Calculated properties

[r2SCAN+rVV10] pyroxene-type BiGaO3: unit cell volume (20 atoms) = 273.8 Å³